Computed values

Compound	Symmetry	System	Theory	Remark	Result
monoclinic Mo₃S₂SeTe₃	Cm	at 6 GPa	r2SCAN+D3(BJ)	-	a 12.73 angstrom; lattice parameter b 3.320 angstrom; c 10.23 angstrom; theoretical density 7.525 g/cm^3; mean nearest-neighbour (NN) spacing 2.493 angstrom
trigonal SrRuTeO₆	P312	-	BEEF-vdW	-	VRH shear modulus G 42.41 GPa; Young's modulus (Voigt–Reuss–Hill average) 110.1 GPa; elastic modulus C11 202.4 GPa; elastic modulus C12 100.4 GPa; elastic modulus C13 46.97 GPa; elastic modulus C33 100.2 GPa
monoclinic Ba₄Tl₃InBi₄	Cm	-	r2SCAN	-	mean atomic volume 40 Å3/atom
triclinic AlNbMoO₇	P1	-	r2SCAN+rVV10	-	formation energy -2.7 eV per atom
Cd2B2O5	P-1	Cd vacancy, site 2i at 0.23 0.35 0.09, in the growth that favours it most	r2SCAN with HSE06 band edges	further charges may be stable	ΔHf (EF = E_VBM + Eg/2) 2.89 eV
Mg2HfZr3N6	P63/mmc	-	r2SCAN	-	shear modulus μ 149 GPa; Young's modulus (Y) 362 GPa
Ca3VO4	I4/mmm	-	r2SCAN+U	-	shear modulus μ 87 GPa; Young's modulus (Y) 214 GPa
orthorhombic Y₂PdS	Cmcm	-	r2SCAN	-	elastic tensor component C44 48.3 GPa; elastic tensor component C55 72.8 GPa; elastic tensor component C66 31.4 GPa